Ag3Al (I4/mmm) was studied in DFT-r2SCAN, where its volume of the unit cell (Z = 2) equals 133.1 Å³.